Calculated properties

* strontium hafnium tin oxide (Sr$_{4}$Hf$_{3}$SnO$_{12}$) in P$\bar{1}$: r²SCAN average Bader charge of Sr 1.62 e, average Bader charge of Hf 2.68 e, average Bader charge of Sn 2.57 e, average Bader charge of O -1.43 e
* BaTb2NiO5 in Immm: r2SCAN+U average Bader charge of Ba 1.55 e, average Bader charge of Tb 2.13 e, average Bader charge of Ni 1.25 e, average Bader charge of O -1.41 e
* Ti-Ni-In compound Ti$_{2}$Ni$_{2}$In in P4/mbm: r²SCAN average Bader charge of Ti 1.37 e, average Bader charge of Ni -1.21 e, average Bader charge of In -0.31 e
* rubidium lead neptunium oxide (RbPbNpO$_{6}$) in Imma: r²SCAN average Bader charge of Rb 0.93 e, average Bader charge of Pb 2.19 e, average Bader charge of Np 2.96 e, average Bader charge of O -1.01 e
* CsAlCl4 in Pnma: r2SCAN+rVV10 average Bader charge of Cs 0.90 e, average Bader charge of Al 2.46 e, average Bader charge of Cl -0.84 e
* C$_{5}$H$_{6}$F$_{6}$O$_{2}$ in P1: r2SCAN+rVV10 average Bader charge of C 0.95 e, average Bader charge of H 0.27 e, average Bader charge of O -1.18 e, average Bader charge of F -0.67 e
* manganese gallium nitride (Mn$_{6}$Ga$_{2}$N) in P4/mmm: r²SCAN average Bader charge of Mn 0.49 e, average Bader charge of Ga -0.64 e, average Bader charge of N -1.68 e
* SrFe(PO$_{4}$)F$_{2}$ in P2$_{1}$/c: r2SCAN+U average Bader charge of Sr 1.74 e, average Bader charge of Fe 2.08 e, average Bader charge of P 3.87 e, average Bader charge of O -1.53 e, average Bader charge of F -0.79 e
* thallium neptunium chloride (Tl$_{6}$NpCl$_{12}$) in P$\bar{1}$: r2SCAN+U average Bader charge of Tl 0.88 e, average Bader charge of Np 2.36 e, average Bader charge of Cl -0.63 e
* Sr-Ni-Ir compound SrNi$_{2}$Ir in Pmmn: r²SCAN average Bader charge of Sr 1.40 e, average Bader charge of Ni -0.21 e, average Bader charge of Ir -0.97 e
* C$_{18}$H$_{20}$B$_{2}$F$_{6}$MnN$_{12}$Sb in P$\bar{1}$: r2SCAN+rVV10 average Bader charge of F -0.73 e
* PdCu3Al4 in P4/mmm: r²SCAN average Bader charge of Pd -1.94 e, average Bader charge of Cu -1.44 e, average Bader charge of Al 1.57 e